Calculated properties

formula; space group; system; functional; remark; result
tetragonal SnIn2ZnAs4; #121; electrons in the conduction band; r²SCAN with spin–orbit coupling; The undoped crystal's own electrons and holes change the coefficient by 10 μV/K or more up to 10¹⁸ per cm³ at 600 K and up to 10¹⁸ at 900 K, and the second set's often at heavier doping and lower temperature too. Those values hang on the gap, and on giving electrons and holes the same relaxation time. r2SCAN usually makes a gap too narrow. HSE06 gives these bands a gap of 0.49 eV; "Seebeck coefficient S at T = 900 K and doping concentration 1e+18 cm⁻³ -100 uV/K; Seebeck coefficient S at T = 900 K and doping concentration 1e+19 cm⁻³ -102 uV/K"
amorphous ZrSiO4; -; interstitial Cu; hybrid DFT (HSE06); "this method missed its lab check; a learned potential made the glass"; "standard deviation of the vertical +2 → +1 trap level above the valence band edge, taken over sites 0.51 eV; standard deviation of the vertical +1 → +2 trap level above the valence band edge, taken over sites 0.36 eV; standard deviation of the vertical 0 → +1 trap level above the valence band edge, taken over sites 0.32 eV; standard deviation of the vertical -1 → 0 trap level above the valence band edge, taken over sites 1.18 eV"
AlGeTe3; Cmc21; sheet, 1 layer; r²SCAN+rVV10; -; cleavage energy 0.27 J/m2
MgCd4Se5; R3m; -; HSE06 with spin–orbit coupling; -; ratio of electrical conductivity to relaxation time at 900 K without doping 0.00015 ×10¹⁸ per Ω m s